First-principles data

compound, symmetry, method, result
Tl4Sr8PdNb10WO40, Pm, r2SCANh, unit cell volume 926.1 Å³; number of atoms in the cell 64
nickel metaphosphate (NiP2O6), P-31m, r2SCAN+U, unit cell volume 76.59 Å³; number of atoms in the cell 9
Pt2SbTe3, P-3m1, r2SCAN+rVV10, unit cell volume (12 atoms) 293.3 Å³; volume per atom 24.44 Å³
Li4TiS4, I-42m, PBE, unit cell volume (Z = 2) 376.0 Å³
CsRb4CuSb2, R-3m, vdW-DF-cx, unit cell volume (hexagonal axes) 945.2 Å³; number of atoms in the cell 24
SrHfP2O8, P-3m1, LAK, unit cell volume 167.3 Å³; number of atoms in the cell 12
La2PdCu3, Pmm2, PBEsol, unit cell volume 122.1 Å³; number of atoms in the cell 6
BeZn2Cu3, P-3m1, PET-OMAD-S (machine-learned potential), unit cell volume (Z = 1) 68.89 Å³; volume per atom 11.48 Å³
Rb4KNaSb2, P-6m2, optB86b-vdW, unit cell volume 345.3 Å³; number of formula units Z 1
Mn2MoO6, P-1, r2SCAN+U, unit cell volume 246.1 Å³; number of atoms in the cell 18
CoI2, I-42d, r2SCAN+U+rVV10, unit cell volume 432.1 Å³; number of formula units Z 4
Cs2CaZn2Se3S, Cm, HSE06, unit cell volume 530.6 Å³; number of atoms in the cell 18
InGa2As2Sb, I-4m2, SevenNet-l3i5 (machine-learned potential), unit cell volume (Z = 2) 331.1 Å³
Mg8S4Te3Se, P3m1, PBE, unit cell volume 438.4 Å³; number of atoms in the cell 16
InBP2, P3m1, PET-MAD-S 1.6 (machine-learned potential), unit cell volume (4 atoms) 72.55 Å³
Cu2Ge, P-62m, LDA, unit cell volume (9 atoms) 119.7 Å³